Simulation summary

1. chalcopyrite ZnSnP2 [I-42d], interstitial P: HSE06 transition level above valence band (+1/0) 0.73 eV, transition level below conduction band (+1/0) 0.95 eV, transition level above valence band (0/-1) 1.26 eV, transition level below conduction band (0/-1) 0.41 eV
2. stibnite-type BiSbSe₃, selenium-on-bismuth antisite defect: HSE06 transition level above valence band (+1/-1) 0.64 eV, transition level below conduction band (+1/-1) 0.70 eV
3. 1T-ZrS2 [P-3m1], P on S's site: r2SCAN+rVV10 with HSE06 band edges transition level above valence band (+3/-1) 1.00 eV, transition level below conduction band (+3/-1) 0.67 eV
4. Ba₂Mg(BO₃)₂ [R3̄m, no. 166], missing boron atom: HSE06 (remark: further charges may be stable) transition level above valence band (+2/+1) 0.35 eV, transition level below conduction band (+2/+1) 6.25 eV